Calculated properties

LaZnSi (space group I41md) by SevenNet-l3i5 (machine-learned potential) => lowest optical phonon at the zone centre (negative if imaginary) 67.10 cm⁻¹
LiIrSe2 (space group P-3m1), on the lattice of LiIrS2 by DFT-LDA => lowest optical phonon at the zone centre (negative if imaginary) 188.9 cm⁻¹
β-PbO2 (space group No. 136), uniaxially strained by +0.75% along [100] by DFT (r2SCAN) => lowest optical phonon at the zone centre (negative if imaginary) 48.05 cm⁻¹
Ca2Si3O8 (space group No. 12) by SevenNet-0 (machine-learned potential) => lowest optical phonon at the zone centre (negative if imaginary) 136.7 cm⁻¹
PbHg3S2Te2 (space group No. 38) by PET-OMAD-S (machine-learned potential) => lowest optical phonon at the zone centre (negative if imaginary) 13.79 cm⁻¹
BeZnSe2 (space group Pmn21) by DFT (PBEsol) => lowest optical phonon at the zone centre (negative if imaginary) 68.25 cm⁻¹, mean lattice thermal conductivity at 300 K 17.84 W/(m K), mean lattice thermal conductivity at 300 K with a single isotope of each element 19.18 W/(m K)
Ge5Si2C (space group No. 156), uniaxially strained by +1.5% along [11-20] by SevenNet-0 (machine-learned potential) => lowest optical phonon at the zone centre (negative if imaginary) 48.18 cm⁻¹
Pt2Co3 (space group No. 166), with the lattice vectors of Pt2Cu3 by DFT (PBEsol) => lowest optical phonon at the zone centre (negative if imaginary) 56.18 cm⁻¹
YCuOSe (space group No. 129) by DFT (r2SCAN) => lowest optical phonon at the zone centre (negative if imaginary) 57.42 cm⁻¹, mean electronic relative permittivity 6.998, long-wavelength refractive index (mean over directions) 2.646
LiHS (space group No. 40), with the lattice vectors of LiHSe by DFT-LDA => lowest optical phonon at the zone centre (negative if imaginary) 122.5 cm⁻¹, mean electronic relative permittivity 3.174, long-wavelength refractive index (mean over directions) 1.782
RbZnAs (space group No. 194), with the lattice vectors of KZnAs by DFT (PBEsol) => lowest optical phonon at the zone centre (negative if imaginary) 55.99 cm⁻¹
cubic perovskite CaZrO3 by DFT-LDA => lowest optical phonon at the zone centre (negative if imaginary) -192.0 cm⁻¹
Pt2AuCu (space group P4/mmm), on the lattice of Ni2AuCu by DFT (PBEsol) => lowest optical phonon at the zone centre (negative if imaginary) 156.6 cm⁻¹
LaSb2O4I (space group No. 123) by DFT (r2SCAN) => lowest optical phonon at the zone centre (negative if imaginary) -37.20 cm⁻¹
BiSbAlS4Br (space group No. 8) by HSE06+D3(BJ) => lowest optical phonon at the zone centre (negative if imaginary) 55.72 cm⁻¹
ZrGa2 (space group No. 191) by DFT (PBEsol) => lowest optical phonon at the zone centre (negative if imaginary) 22.97 cm⁻¹
K2MgSiS4 (space group No. 121) by PET-OMAD-S (machine-learned potential) => lowest optical phonon at the zone centre (negative if imaginary) 88.98 cm⁻¹
B19 MoIr (space group Pmma) by DFT (r2SCAN) => lowest optical phonon at the zone centre (negative if imaginary) 94.56 cm⁻¹
Ge3Sn3S2Se4 (space group No. 164) by DFT (r2SCAN) => lowest optical phonon at the zone centre (negative if imaginary) -140.3 cm⁻¹
HgMoO4 (space group No. 15), uniaxially strained by +0.8% along [100] by DFT (r2SCAN) => lowest optical phonon at the zone centre (negative if imaginary) 64.26 cm⁻¹, mean electronic relative permittivity 5.003, long-wavelength refractive index (mean over directions) 2.237
AgAuCuZn (space group No. 47) by SevenNet-l3i5 (machine-learned potential) => lowest optical phonon at the zone centre (negative if imaginary) 61.71 cm⁻¹
Rh2Cu3 (space group I4/mmm), at 8 GPa by DFT (PBEsol) => lowest optical phonon at the zone centre (negative if imaginary) 105.2 cm⁻¹
Cs4BeBi2 (space group No. 166) by PET-OMat-S (machine-learned potential) => lowest optical phonon at the zone centre (negative if imaginary) 20.49 cm⁻¹
NaKH2 (space group No. 160) by DFT (r2SCAN) => lowest optical phonon at the zone centre (negative if imaginary) 68.33 cm⁻¹, mean electronic relative permittivity 2.761, long-wavelength refractive index (mean over directions) 1.662, birefringence (extraordinary less ordinary index) -0.011
CaTl2Cl4 (space group C2/m) by SevenNet-l3i5 (machine-learned potential) => lowest optical phonon at the zone centre (negative if imaginary) 20.13 cm⁻¹
BaPtSeO6 (space group P312) by r2SCAN+D3(BJ) => lowest optical phonon at the zone centre (negative if imaginary) 92.46 cm⁻¹, mean electronic relative permittivity 4.289, long-wavelength refractive index (mean over directions) 2.071, birefringence (extraordinary less ordinary index) -0.387
B1 TiC, uniaxially strained by +0.5% along [110] by hybrid DFT (HSE06) => lowest optical phonon at the zone centre (negative if imaginary) 519.0 cm⁻¹
BaMgTiSe4 (space group P4/nbm) by SevenNet-0 (machine-learned potential) => lowest optical phonon at the zone centre (negative if imaginary) 30.90 cm⁻¹
NaSnAs (space group No. 160) by MACE-MPA-0 (machine-learned potential) => lowest optical phonon at the zone centre (negative if imaginary) 88.62 cm⁻¹
ZrNbV4 (space group No. 216), uniaxially strained by -1% along [111] by PET-OMAD-S (machine-learned potential) => lowest optical phonon at the zone centre (negative if imaginary) 135.3 cm⁻¹
Cs3RbS2 (space group No. 115), at a pressure of 1 GPa by DFT (PBEsol) => lowest optical phonon at the zone centre (negative if imaginary) 43.91 cm⁻¹, mean electronic relative permittivity 3.666, long-wavelength refractive index (mean over directions) 1.915, birefringence (extraordinary less ordinary index) -0.001
InGa2Sb3 (space group No. 119), at a pressure of 2 GPa by DFT (r2SCAN) => lowest optical phonon at the zone centre (negative if imaginary) 50.17 cm⁻¹, mean lattice thermal conductivity at 300 K 14.40 W/(m K), lattice thermal conductivity across the c axis at 300 K 15.84 W/(m K), mean lattice thermal conductivity at 300 K with a single isotope of each element 14.58 W/(m K)